1. tetragonal Ag$_2$HgI$_4$ (I$\bar{4}$), wavelength: 1550: at 1550 nm, r2SCAN carried to HSE06's gap by Miller's rule largest phase-matched effective d at 1550 nm 0.00 pm/V, phase-matched d²/n³ at 1550 nm 0.00 pm²/V², powder's d at 1550 nm 20.00 pm/V, largest d for like polarisations at 1550 nm 27.32 pm/V